First-principles data

Task: estimate the PBEsol+DMFT result for Ta5Co (P2/m).
Answer: γel 19.920 mJ/(mol K²)

Q: What does PBEsol+DMFT give for Pd3Pt3ScY5 (Imm2, #44)?
A: The γel is 17.27 mJ/(mol K²).

Task: estimate the PBEsol+DMFT result for MgIrRhAl (F-43m).
Answer: γel 2.524 mJ/(mol K²)

Q: What does PBEsol+DMFT give for the (10-10) surface of Ni2Zn2Ge (P-3m1) (6.8 Å film)?
A: The γel is 8.375 mJ/(mol K²).

Task: estimate the PBEsol+DMFT result for Mn2NiCo (P-6m2, #187).
Answer: γel 27.608 mJ/(mol K²)

Q: What does PBEsol+DMFT give for La5CoSn (P4/mmm)?
A: The γel is 21.252 mJ/(mol K²).

Q: What does PBEsol+DMFT give for W3VS4Se4 (Imm2, #44)?
A: The γel is 9.53 mJ/(mol K²).

Task: estimate the PBEsol+DMFT result for TiCo2In (Fm-3m) (on the lattice of HfCo2In).
Answer: γel 37.096 mJ/(mol K²)

Q: What does PBEsol+DMFT give for PdAl2Se4 (P-42m)?
A: The γel is 14.441 mJ/(mol K²).

Q: What does PBEsol+DMFT give for Cu3Al4Co (P3m1, #156)?
A: The γel is 15.984 mJ/(mol K²).

Task: estimate the PBEsol+DMFT result for PdTa3 (Cmmm, #65).
Answer: γel 9.160 mJ/(mol K²)

Task: estimate the PBEsol+DMFT result for In2Pd2Au (I4mm, #107) (on the lattice of AuCu2In2).
Answer: γel 4.220 mJ/(mol K²)

Task: estimate the PBEsol+DMFT result for MoSrS3 (Pm-3m, #221).
Answer: γel 8.265 mJ/(mol K²)

Q: What does PBEsol+DMFT give for Ni3CoY2Si4 (P-4m2, #115) (+1.5% biaxial strain in the (100) plane)?
A: The γel is 22.04 mJ/(mol K²).

Q: What does PBEsol+DMFT give for BiTaTi2 (P4/mmm, #123)?
A: The γel is 8.412 mJ/(mol K²).

Task: estimate the PBEsol+DMFT result for Al4PtRh3 (Pmmm, #47).
Answer: γel 4.840 mJ/(mol K²)